Within PET-OMat-S (machine-learned potential), cubic OsTa$_3$ in Pm$\bar{3}$n, no. 223 is found to have a compression modulus of 243 GPa. Within r2SCAN+rVV10 with HSE06 band edges, the point defect Se$_{i}$ in monoclinic AgRb$_2$As$_3$Se$_6$ in P2$_1$/c, no. 14 (remark: further charges may be stable) is found to have a no-phonon line energy for hole trapping by the defect in charge state -2 of 1.29 eV, a reorganization energy for hole capture by the q = -2 defect of 0.41 eV, a mean phonon energy of the q → q + 1 hole-capture transition with q = -2 of 11 meV, a lower limit on the Huang–Rhys factor for hole capture by a center of charge -2 of 39.1, a classical activation barrier to radiationless hole capture at a centre of charge -2 of 0.47 eV and a luminescence peak if a centre of charge -2 captures a hole radiatively of 0.88 eV. Within r2SCAN meta-GGA, orthorhombic SnPdY in Pnma, no. 62 is found to have a number of 5p electrons per tin atom in filled states of 3.0 and a centroid of the occupied Sn 5p PDOS (E$_F$ = 0) of -2.62 eV. Within r2SCAN meta-GGA, erbium copper germanide (ErCu₂Ge₂) in I4/mmm is found to have an unsigned quadrupole coupling constant (QCC) of Ge of 25.1 MHz and a position of the highest-frequency peak in the germanium NQR spectrum of 4.18 MHz.